We ran r²SCAN on BaGa2 (space group Imma) and found that its E_above_hull is 36 meV per atom, its E_coh is 3.11 eV/atom, its DOS at the Fermi level is 0.15 per eV per atom, its bare electronic specific heat coefficient γ is 1.05 mJ/(mol K²) and its crystal density is 5.93 g/cm^3.
We ran r²SCAN on Ag4In3Sn2 (space group No. 12) and found that its E_above_hull is 112 meV per atom, its E_coh is 2.73 eV/atom, its DOS at the Fermi level is 0.35 per eV per atom, its bare electronic specific heat coefficient γ is 7.47 mJ/(mol K²), its crystal density is 8.09 g/cm^3 and its heat of formation with spin-orbit effects included is 0.067 eV/atom.
We ran r²SCAN on Pd3Zn (space group No. 139) and found that its E_above_hull is 25 meV per atom, its E_coh is 3.78 eV/atom, its DOS at the Fermi level is 0.93 per eV per atom, its bare electronic specific heat coefficient γ is 8.72 mJ/(mol K²) and its crystal density is 11.01 g/cm^3.
When Cr3GeN (space group No. 63) is calculated with r²SCAN, the E_above_hull is 17 meV per atom, the E_coh is 4.16 eV/atom, the DOS at the Fermi level is 0.61 per eV per atom, the bare electronic specific heat coefficient γ is 7.15 mJ/(mol K²) and the crystal density is 6.55 g/cm^3.
We ran r²SCAN on Y4Zn5Ge6 (space group Cmc21) and found that its E_above_hull is 0.0 meV per atom, its E_coh is 3.78 eV/atom, its DOS at the Fermi level is 0.08 per eV per atom, its bare electronic specific heat coefficient γ is 2.9 mJ/(mol K²) and its crystal density is 6.23 g/cm^3.
We ran r²SCAN+rVV10 on AgV2S4 (space group P3m1) and found that its E_above_hull is 36 meV per atom, its E_coh is 4.52 eV/atom, its DOS at the Fermi level is 0.30 per eV per atom, its bare electronic specific heat coefficient γ is 4.97 mJ/(mol K²) and its crystal density is 4.72 g/cm^3.
We ran r²SCAN on YNi2Zn (space group P63/mmc) and found that its E_above_hull is 36 meV per atom, its E_coh is 4.11 eV/atom, its DOS at the Fermi level is 0.54 per eV per atom, its bare electronic specific heat coefficient γ is 5.12 mJ/(mol K²) and its crystal density is 6.98 g/cm^3.
When YNb2Al4 (space group No. 139) is calculated with r²SCAN, the E_above_hull is 0.0 meV per atom, the E_coh is 4.96 eV/atom, the DOS at the Fermi level is 0.44 per eV per atom, the bare electronic specific heat coefficient γ is 7.21 mJ/(mol K²) and the crystal density is 4.90 g/cm^3.
We ran r²SCAN on Mg6Rh5Zn (space group Immm) and found that its E_above_hull is 0.0 meV per atom, its E_coh is 3.72 eV/atom, its DOS at the Fermi level is 0.34 per eV per atom, its bare electronic specific heat coefficient γ is 9.5 mJ/(mol K²) and its crystal density is 6.71 g/cm^3.
When Tl5TaSe6 (space group No. 12) is calculated with r²SCAN+rVV10, the E_above_hull is 34 meV per atom, the E_coh is 3.57 eV/atom, the DOS at the Fermi level is 0.25 per eV per atom, the bare electronic specific heat coefficient γ is 7.1 mJ/(mol K²), the crystal density is 8.45 g/cm^3 and the heat of formation with spin-orbit effects included is -0.494 eV/atom.
When Ti4GaP (space group No. 124) is calculated with r²SCAN, the E_above_hull is 86 meV per atom, the E_coh is 4.89 eV/atom, the DOS at the Fermi level is 0.47 per eV per atom, the bare electronic specific heat coefficient γ is 6.66 mJ/(mol K²) and the crystal density is 5.24 g/cm^3.
When Sc4InAlN2 (space group No. 187) is calculated with r²SCAN, the E_above_hull is 100 meV per atom, the E_coh is 5.24 eV/atom, the DOS at the Fermi level is 0.52 per eV per atom, the bare electronic specific heat coefficient γ is 9.76 mJ/(mol K²) and the crystal density is 4.36 g/cm^3.
When Zr2Ru5SnSi2 (space group P4/mbm) is calculated with r²SCAN, the E_above_hull is 0.0 meV per atom, the E_coh is 6.27 eV/atom, the DOS at the Fermi level is 0.22 per eV per atom, the bare electronic specific heat coefficient γ is 5.1 mJ/(mol K²), the crystal density is 9.18 g/cm^3 and the heat of formation with spin-orbit effects included is -0.719 eV/atom.
When Ba2AgGa (space group No. 160) is calculated with r²SCAN+rVV10, the E_above_hull is 52 meV per atom, the E_coh is 2.98 eV/atom, the DOS at the Fermi level is 0.51 per eV per atom, the bare electronic specific heat coefficient γ is 4.76 mJ/(mol K²) and the crystal density is 4.72 g/cm^3.
We ran r²SCAN on SrCa2MgAg4 (space group No. 166) and found that its E_above_hull is 69 meV per atom, its E_coh is 2.61 eV/atom, its DOS at the Fermi level is 0.56 per eV per atom, its bare electronic specific heat coefficient γ is 10.48 mJ/(mol K²) and its crystal density is 5.19 g/cm^3.
We ran r²SCAN+rVV10 on Ba2IrNSe (space group No. 123) and found that its E_above_hull is 88 meV per atom, its E_coh is 5.21 eV/atom, its DOS at the Fermi level is 0.15 per eV per atom, its bare electronic specific heat coefficient γ is 1.80 mJ/(mol K²), its crystal density is 7.48 g/cm^3 and its heat of formation with spin-orbit effects included is -1.300 eV/atom.
When Pt2CdGe (space group No. 59) is calculated with r²SCAN, the E_above_hull is 0.0 meV per atom, the E_coh is 4.54 eV/atom, the DOS at the Fermi level is 0.28 per eV per atom, the bare electronic specific heat coefficient γ is 2.60 mJ/(mol K²), the crystal density is 13.01 g/cm^3 and the heat of formation with spin-orbit effects included is -0.431 eV/atom.
When TaNbInC (space group No. 164) is calculated with r²SCAN, the E_above_hull is 30 meV per atom, the E_coh is 6.59 eV/atom, the DOS at the Fermi level is 0.41 per eV per atom, the bare electronic specific heat coefficient γ is 3.92 mJ/(mol K²), the crystal density is 10.62 g/cm^3 and the heat of formation with spin-orbit effects included is -0.498 eV/atom.
When Ag5Si2Te7 (space group No. 5) is calculated with r²SCAN+rVV10, the E_above_hull is 19 meV per atom, the E_coh is 3.13 eV/atom, the DOS at the Fermi level is 0.45 per eV per atom, the bare electronic specific heat coefficient γ is 14.8 mJ/(mol K²), the crystal density is 5.92 g/cm^3 and the heat of formation with spin-orbit effects included is -0.059 eV/atom.
When BaIr2In8 (space group No. 12) is calculated with r²SCAN, the E_above_hull is 108 meV per atom, the E_coh is 3.52 eV/atom, the DOS at the Fermi level is 0.31 per eV per atom, the bare electronic specific heat coefficient γ is 8.0 mJ/(mol K²), the crystal density is 8.63 g/cm^3 and the heat of formation with spin-orbit effects included is -0.296 eV/atom.
We ran r²SCAN on Ni4RhGa (space group No. 2) and found that its E_above_hull is 95 meV per atom, its E_coh is 4.63 eV/atom, its DOS at the Fermi level is 0.97 per eV per atom, its bare electronic specific heat coefficient γ is 13.80 mJ/(mol K²) and its crystal density is 9.74 g/cm^3.
We ran r²SCAN on CrPt9Zn2 (space group No. 123) and found that its E_above_hull is 0.0 meV per atom, its E_coh is 5.16 eV/atom, its DOS at the Fermi level is 0.85 per eV per atom, its bare electronic specific heat coefficient γ is 24.1 mJ/(mol K²), its crystal density is 18.16 g/cm^3 and its heat of formation with spin-orbit effects included is -0.343 eV/atom.
We ran r²SCAN+rVV10 on Hf3Bi2Te2 (space group No. 12) and found that its E_above_hull is 71 meV per atom, its E_coh is 4.82 eV/atom, its DOS at the Fermi level is 0.62 per eV per atom, its bare electronic specific heat coefficient γ is 10.29 mJ/(mol K²), its crystal density is 10.6 g/cm^3 and its heat of formation with spin-orbit effects included is -0.505 eV/atom.
When La2Mg (space group No. 139) is calculated with r²SCAN, the E_above_hull is 7 meV per atom, the E_coh is 3.28 eV/atom, the DOS at the Fermi level is 0.69 per eV per atom, the bare electronic specific heat coefficient γ is 4.86 mJ/(mol K²) and the crystal density is 4.93 g/cm^3.